Computed values

## ZrVFe [Amm2]
r2SCAN meta-GGA results
net moment: 0.00 μB per atom

## Hf3NbMn8 [P3m1]
r2SCAN meta-GGA results
mean Bader basin volume (Hf): 15.5 Å³
mean Bader basin volume (Nb): 17.8 Å³
mean Bader basin volume (Mn): 15.4 Å³

## YAgSn [P63mc, no. 186], +1.2% biaxial strain in the (0001) plane
WC results
density of states within about 0.2 eV of the Fermi level: 0.174 states/eV per atom

## amorphous Si73Al15Sr12 oxide
r2SCAN+rVV10 results
remark: a learned potential made the glass; this method failed its lab check; its conductivities tend to be low
Allen-Feldman thermal conductivity (100 K): 0.438 W/(m K)
Allen-Feldman thermal conductivity (150 K): 0.610 W/(m K)
Allen-Feldman thermal conductivity (200 K): 0.732 W/(m K)
Allen-Feldman thermal conductivity (250 K): 0.820 W/(m K)
Allen-Feldman thermal conductivity (400 K): 0.978 W/(m K)
Allen-Feldman thermal conductivity (500 K): 1.04 W/(m K)

## Yb2Ni12P7 [P-6, no. 174]
r2SCAN meta-GGA results
states at the Fermi level per eV per atom of its element (Yb 5d): 0.54
states at the Fermi level per eV per atom of its element (Yb 4f): 0.88
states at the Fermi level per eV per atom of its element (Ni 3d): 0.76
states at the Fermi level per eV per atom of its element (P 3p): 0.43

## GeAs2Se4 [R-3m]
GW (G₀W₀@r2SCAN) results
calculated band gap: 0.80 eV

## C9H15N3O [P-1, no. 2]
r2SCAN+rVV10 results
energy above hull: 143 meV/atom
cohesive energy: 4.52 eV/atom
density: 1.35 g/cm³

## Tl3ScPu2Te6 [C2/m, no. 12]
r2SCAN+rVV10 results
distance to the next valence band of its spin: 0.06 eV

## Sr2Ag7Al3 [P2/m, no. 10]
r2SCAN meta-GGA results
states at the Fermi level: 0.42 per eV per atom

## Cs2Sr2PuO6 [C2/m, no. 12]
r2SCAN+U results
mean Bader charge (Cs): 0.83 e
mean Bader charge (Sr): 1.59 e
mean Bader charge (Pu): 2.60 e
mean Bader charge (O): -1.24 e

## C14H8N4S6 [P-1, no. 2]
r2SCAN+rVV10 results
energy of formation: 0.22 eV per atom

## Na3NpO4(OH)2 [Fdd2, no. 43], mobile holes (h⁺)
r2SCAN+SOC results
remark: The undoped crystal's own electrons and holes change the coefficient by 10 μV/K or more up to 10¹⁸ per cm³ at 900 K, and the second set's often at heavier doping and lower temperature too. Those values hang on the gap, and on giving electrons and holes the same relaxation time. r2SCAN usually makes a gap too narrow. HSE06 gives these bands a gap of 3.14 eV; The holes are so heavy that they may hop rather than move in bands, which the calculation assumes
highest power factor over relaxation time (300 K): 4.2 ×10¹⁰ W/(m K² s)
highest power factor over relaxation time (600 K): 3.9 ×10¹⁰ W/(m K² s)
highest power factor over relaxation time (900 K): 3.4 ×10¹⁰ W/(m K² s)

## SrMgNH [R3m, no. 160]
PET-OMAD-S (machine-learned potential) results
remark: doubtful: the cell is unstable against strain in DFT
elastic constant C11: 113.8 GPa
elastic constant C12: 43.96 GPa
elastic constant C13: 8.37 GPa
elastic constant C33: 163.0 GPa
elastic constant C44: 42.95 GPa

## Gd2Mo2O7 [I41/a, no. 88], (100) surface plane, outermost layer half a plane of O, subsurface half a plane of GdMo, half a plane of O and GdMoO3
r2SCAN+U results
tensile surface stress averaged over directions: 1.4 N/m

## WO(P2O7) [C2/m], at 300 K
r2SCAN+rVV10 results
median free path (heat carriers): 28 nm
median speed (heat carriers): 2.9 km/s
median lifetime (heat carriers): 9.8 ps

## Ba2SrCaTe4 [P2/m], at 600 K
r2SCAN+rVV10 results
frequency below which heat is carried in 100 nm grains (50%): 48 cm-1
frequency below which heat is carried in 100 nm grains (90%): 87 cm-1

## NbFe4Cu [F-43m, no. 216]
r2SCAN meta-GGA results
elastic constant (C11): 200 GPa
elastic constant (C12): 79.4 GPa
elastic constant (C44): 106 GPa

## Cs2MgPuBr6 [Fm-3m, no. 225]
r2SCAN+rVV10 results
volume: 35.0 Å³ per atom

## GdCoH6 [R-3m, no. 166]
r2SCAN meta-GGA results
shear modulus: 55.5 GPa
Young's modulus: 137 GPa
Poisson ratio: 0.23
density: 6.13 g/cm³
hydrostatic bulk modulus: 83.8 GPa
universal anisotropy index: 0.23

## melt-quenched amorphous Si-N (9 at.% N, balance Si, mass density 2.351 g cm⁻³)
r2SCAN+rVV10 results
remark: a learned potential made the glass
Cahill-Pohl minimum thermal conductivity at 300 K: 1.1 W/(m K)
Cahill-Pohl minimum thermal conductivity at high temperature: 1.3 W/(m K)
longitudinal speed of sound: 7.78 km/s
transverse speed of sound: 4.52 km/s

## TlPt3O4 [Fm-3m, no. 225]
r2SCAN shifted to the HSE06 gap results
direct absorption at 589 nm: 0.00 per μm
efficiency of an ideal solar cell 0.5 μm thick by direct absorption: 14.3 %

## CsRbCu2Se2 [P21/m, no. 11]
r2SCAN+rVV10 shifted to the HSE06 gap results
refractive index at 589 nm (along c): 1.90
refractive index at 589 nm (perpendicular to the bc plane): 2.19
refractive index at 589 nm (along b): 2.57

## Ag8In7RhTe8Se8 [C2, no. 5]
HSE06 hybrid DFT results
calculated band gap: 0.66 eV

## cubic BaSi2, +2% biaxial strain in the (111) plane
HSE06 hybrid DFT results
lowest optical phonon at the zone centre (negative if imaginary): 52.44 cm⁻¹